DFT results

## MnIrAl2 (P4/mmm)
r2SCAN results
total spin moment per formula unit: 2.67 μB

## MnLaF6 (P-1)
r2SCAN+U results
remark: the magnetic order is undecided
total spin moment per formula unit: 4.0 μB

## ZnTe2O6 (Pbcn)
HSE06 results
total spin moment per formula unit: 0.00 μB

## Cu2UAs2 (P-3m1)
WC results
remark: other calculations of this phase find no net moment
total spin moment per formula unit: 2.0 μB

## C4H12Br4FeAs (F-43m)
r2SCAN results
remark: another spin order may be lower
total spin moment per formula unit: 5.00 μB

## ZnHTe (P3m1)
r2SCAN results
total spin moment per formula unit: 0.00 μB

## AlRhSi6 (R-3)
r2SCAN results
total spin moment per formula unit: 0.00 μB

## Ta2GeC (P63/mmc)
r2SCAN results
total spin moment per formula unit: 0.00 μB

## VSnS4 (P2/m)
PBE+D3(BJ) results
remark: another spin order may be lower
total spin moment per formula unit: 0.75 μB

## Ni7B2C (Cmc21)
r2SCAN results
total spin moment per formula unit: 0.00 μB

## SnCuSc (P63mc)
r2SCAN+rVV10 results
total spin moment per formula unit: 0.00 μB

## NpP (P63/mmc)
AM05 results
remark: another spin order may be lower
total spin moment per formula unit: 3.59 μB

## Co5LaGe3 (Pnma)
r2SCAN results
total spin moment per formula unit: 0.00 μB

## Cr4Zn2CP (P-3m1)
LDA results
remark: doubtful
total spin moment per formula unit: 0.00 μB

## MoLa3Si6O18 (P3)
r2SCAN results
remark: the magnetic order is undecided
total spin moment per formula unit: 3.00 μB

## Ni2Ba3O5 (Cmcm)
r2SCAN+U results
total spin moment per formula unit: 0.00 μB